According to r²SCAN, MgBeS2 (Cm) (remark: signs depend on the cell's orientation) has a second-harmonic generation coefficient d11 of 1.76 pm/V, a second-harmonic generation coefficient d13 of -1.44 pm/V, a second-harmonic generation coefficient d31 of 1.11 pm/V, a second-harmonic generation coefficient d33 of 1.08 pm/V, a second-harmonic generation coefficient d32 of -0.73 pm/V and a second-harmonic generation coefficient d12 of -0.63 pm/V.

At the r²SCAN level, Zr2(AsO4)2(SO4) (Cc) (remark: signs depend on the cell's orientation) shows a second-harmonic generation coefficient d11 of -0.26 pm/V, a second-harmonic generation coefficient d31 of -0.24 pm/V, a second-harmonic generation coefficient d13 of -0.12 pm/V, a second-harmonic generation coefficient d33 of -0.12 pm/V, a second-harmonic generation coefficient d32 of 0.06 pm/V and a second-harmonic generation coefficient d12 of 0.05 pm/V.

At the r²SCAN level, wurtzite zinc telluride (P63mc) (remark: signs depend on the cell's orientation) shows a second-harmonic generation coefficient d33 of 59.9 pm/V and a second-harmonic generation coefficient d31 of -21.0 pm/V.

According to r²SCAN, WMoO6 (Amm2) (remark: signs depend on the cell's orientation) has a second-harmonic generation coefficient d31 of -1.18 pm/V, a second-harmonic generation coefficient d32 of 0.30 pm/V and a second-harmonic generation coefficient d33 of 0.01 pm/V.

According to r²SCAN, Fe2Se3S (Pm) (remark: signs depend on the cell's orientation) has a second-harmonic generation coefficient d11 of -43.3 pm/V, a second-harmonic generation coefficient d13 of -16.3 pm/V, a second-harmonic generation coefficient d31 of 13.4 pm/V, a second-harmonic generation coefficient d12 of -9.81 pm/V, a second-harmonic generation coefficient d32 of 9.47 pm/V and a second-harmonic generation coefficient d33 of -8.24 pm/V.

According to r²SCAN, ZnAlSbTe (R3m) (remark: signs depend on the cell's orientation) has a second-harmonic generation coefficient d33 of 71.5 pm/V, a second-harmonic generation coefficient d22 of -46.5 pm/V and a second-harmonic generation coefficient d31 of -36.9 pm/V.

At the r²SCAN level, La4Ga6O15 (Ima2) (remark: signs depend on the cell's orientation) shows a second-harmonic generation coefficient d33 of -0.62 pm/V, a second-harmonic generation coefficient d32 of 0.36 pm/V and a second-harmonic generation coefficient d31 of 0.15 pm/V.

According to r²SCAN, chalcopyrite CaGeN2 (remark: signs depend on the cell's orientation) has a second-harmonic generation coefficient d14 of 8.21 pm/V.

At the r²SCAN level, Zn3BeS4 (R3m) (remark: signs depend on the cell's orientation) shows a second-harmonic generation coefficient d33 of -8.86 pm/V, a second-harmonic generation coefficient d22 of -5.73 pm/V and a second-harmonic generation coefficient d31 of 3.99 pm/V.

At the r²SCAN level, MgHg2S3 (Imm2) (remark: signs depend on the cell's orientation) shows a second-harmonic generation coefficient d31 of -35.4 pm/V, a second-harmonic generation coefficient d32 of 35.0 pm/V and a second-harmonic generation coefficient d33 of 2.32 pm/V.

According to r²SCAN, Ga8As7P (F-43m) (remark: signs depend on the cell's orientation) has a second-harmonic generation coefficient d14 of -96.6 pm/V.

At the r²SCAN level, SrGaPO (P63mc) (remark: signs depend on the cell's orientation) shows a second-harmonic generation coefficient d33 of -5.87 pm/V and a second-harmonic generation coefficient d31 of -1.14 pm/V.